Calculated properties

r2SCAN with the coupling to phonons gives tetragonal dysprosium indium germanide (Dy₂InGe₂) (P4/mbm) a Sommerfeld coefficient γ in r2SCAN, with any correction for spin-orbit coupling of 8.06 mJ/(mol K²).
r2SCAN+rVV10 gives rhombohedral bismuth telluride (Bi₈Te₉) (R3̄m) a bulk modulus of 32 GPa.
GGA-PBEsol gives cubic ordered Sr₀.₂₅Ca₀.₇₅Po (Pm3̄m) (+0.5% (110) biaxial strain) an onset of strong absorption (10 per μm) of 2.275 eV, a reflectance at 589 nm of 32.78 %, a refractive index at 589 nm of 3.656, an extinction coefficient at 589 nm of 0.276, a refractive index at 193 nm of 1.074 and an extinction coefficient at 193 nm of 2.150.
r2SCAN+rVV10 with HSE06 band edges predicts that Ta(111)/CaGa₂As₂(101̄4) (remark: this method failed a lab check: a barrier's change between two metals on one substrate) has an electron barrier of 0.844 eV and a hole barrier of -0.441 eV.